{"formula": "CaAg2GeTe4", "sg": "I-42m", "xc": "r2SCAN meta-GGA", "unit cell volume [Å³]": 541.9, "number of atoms in the cell": 16, "volume per atom [Å³]": 33.87}
{"formula": "K3MnRe2O9", "sg": "P-3m1", "xc": "r2SCAN+U", "cell volume [Å³]": 188.1, "number of formula units Z": 1}
{"formula": "CaAl2SnO6", "sg": "P-3m1", "xc": "rev-vdW-DF2", "unit cell volume (Z = 1) [Å³]": 115.0}
{"formula": "Cd3Mg3S4Se2", "sg": "P3m1", "xc": "PET-OMAD-S (machine-learned potential)", "unit-cell volume [Å³]": 297.2, "number of formula units Z": 1}
{"formula": "ordered Sn0.5Ge0.5Se0.5Te0.5", "sg": "Pm", "xc": "rVV10", "conventional cell volume (8 atoms) [Å³]": 236.7}
{"formula": "Ba4MgIn", "sg": "P4/mmm", "xc": "PET-MAD-S 1.6 (machine-learned potential)", "unit-cell volume (6 atoms) [Å³]": 290.2}
{"formula": "LuWN3", "sg": "C2/m", "xc": "DFT (PBEsol)", "unit cell volume (20 atoms) [Å³]": 272.4}
{"formula": "Li2BaAsP", "sg": "Fmm2", "xc": "DFT (PBEsol)", "cell volume (Z = 4) [Å³]": 411.5}